Calculated properties

With r²SCAN, we obtain for orthorhombic CoFe2Se4 (space group Pban, No. 50) a max. atomic moment of 3.33 Bohr magnetons and a magnetization of 0.00 T. Calculations on orthorhombic BaGdAuSe3 (space group Cmcm, No. 63) with r2SCAN+rVV10 (remark: the magnetic order is undecided) yield a max. atomic moment of 6.98 Bohr magnetons, a magnetization of 0.00 T and an E(lowest non-FM order) − E(FM) of 0.0 meV per magnetic atom. Calculations on La2Os2I (space group P63/mmc) with r2SCAN+rVV10 yield a max. atomic moment of 0.03 Bohr magnetons, a magnetization of 0.02 T and an abs(P(EF)) of 2 %. Calculations on orthorhombic LiNiPtO4 (space group Imma, No. 74) with r2SCAN+U (remark: the magnetic order is undecided) yield a max. atomic moment of 1.10 Bohr magnetons, a magnetization of 0.00 T and an E(lowest non-FM order) − E(FM) of -0.5 meV per magnetic atom.